DFT results

formula  space group  case  method  result
barium iridium boride (Ba2Ir4B)  #44  NM calculation  DFT (r2SCAN)  crystal density 12.34 g/cm³; atomisation energy per atom 5.85 eV/atom; DOS at EF 0.46 per eV per atom
zirconium nitride (Zr8N5)  #6  -  DFT (r2SCAN)  crystal density 6.86 g/cm³; energy above the convex hull of competing phases 29 meV per atom; atomisation energy per atom 6.87 eV/atom; DOS at EF 0.30 per eV per atom
sodium bismuth ruthenium oxide (Na2BiRuO6)  #148  -  DFT (r2SCAN)  crystal density 5.67 g/cm³; energy above the convex hull of competing phases 37 meV per atom; atomisation energy per atom 4.10 eV/atom
intermetallic Ca2RuRhIn2  #11  NM calculation  DFT (r2SCAN)  crystal density 6.50 g/cm³; atomisation energy per atom 3.82 eV/atom; DOS at EF 0.39 per eV per atom